{"formula": "Ti2H3", "sg": "P-4m2", "xc": "PBE", "cell volume V (5 atoms) [Å³]": 41.90, "volume per atom [Å³]": 8.380}